Simulation summary

At the r2SCAN+rVV10 level, ScCr2Te4 (#12) shows a density of states at the Fermi level of 0.36 per eV per atom.